Computed values

[DFT-r2SCAN] Ca4Ag3Bi (space group No. 166): shortest Ca–Ag distance = 3.03 Å, shortest Ca–Bi distance = 3.26 Å
[r2SCAN+rVV10 with HSE06 band edges] chalcopyrite CuGaTe2, missing Ga atom (VGa) (remark: further charges may be stable): number of unpaired electrons per defect of charge -1 = 0.00, number of unpaired electrons per defect of charge -2 = 1, number of unpaired electrons per defect of charge -3 = 0.00
[rev-vdW-DF2] Rb6PtGe2O2S6 (space group No. 2): magnetization M = 0.00 Bohr magnetons per atom
[BEEF-vdW] KMnF4 (010) surface (space group No. 14), 3.8 Å thick layer: maximum spin magnetic moment on a single atom = 3.627 μB